First-principles data

Calculations on C4 Nb1 Ti4 (I4/m, No. 87) with r2SCAN yield an energy of formation of -0.88 eV per atom. With r2SCAN, we obtain for C4 Sc1 Ta5 (C2/m, No. 12) an energy of formation of -0.65 eV per atom. With r2SCAN, we obtain for N4 Ti3 V1 (R-3m, No. 166) an energy of formation of -1.78 eV per atom. Calculations on TaNb5C6 (R32) with LDA (remark: doubtful: it includes the strain energy of another functional's geometry) yield an energy of formation of -0.43 eV per atom. Calculations on Cs2 In1 K2 Li1 Sn3 (Cc, No. 9) with r2SCAN yield an energy of formation of -0.36 eV per atom. With PBEsol, we obtain for Zn3TeS2 (Cmc21) an energy of formation of -0.65 eV per atom. With r²SCAN+rVV10, we obtain for Ag1 Te2 (Pnnm, No. 58) an energy of formation of -0.03 eV per atom. Calculations on Cs5P5Se12 (P-4) with RPBE yield an energy of formation of -0.60 eV per atom. With r²SCAN+rVV10, we obtain for Cl7 Li1 Sn3 (C222_1, No. 20) an energy of formation of -1.32 eV per atom. With r²SCAN+rVV10, we obtain for Cl6 Fr2 Na1 Tm1 (Fm-3m, No. 225) an energy of formation of -2.53 eV per atom. With r2SCAN, we obtain for As2 Bi2 S1 Te5 (R3m, No. 160) (remark: doubtful: it includes the strain energy of another functional's geometry) an energy of formation of -0.11 eV per atom. Calculations on Ba1 In1 Rh1 (C2/m, No. 12) with r2SCAN yield an energy of formation of -0.51 eV per atom. With optB88-vdW, we obtain for PtSe2O8 (C2/m) (remark: doubtful: it includes the strain energy of another functional's geometry) an energy of formation of -0.49 eV per atom. Calculations on B2 NiTi (Pm-3m) with MACE-MPA-0 (machine-learned potential) yield an energy of formation of -0.35 eV per atom. In the lab, it shows a formation enthalpy of -67 kJ/mol (B2). Calculations on As1 Na1 O8 P2 (C2/m, No. 12) with r2SCAN yield an energy of formation of -2.00 eV per atom. With PET-OMat-S (machine-learned potential), we obtain for Co2 Cr1 Te4 (C2/m, No. 12) an energy of formation of -0.15 eV per atom.